## K2NaBF6 [Fm-3m, #225]
HSE06 results
net moment: 0.0 μB/atom

## MnGa4 [Im-3m]
r2SCAN results
net moment: 0.0 μB/atom